When ZnV2Te4 (space group I4_1/amd, No. 141) is calculated with r2SCAN+rVV10, the formation energy from the elements is -0.51 eV/atom.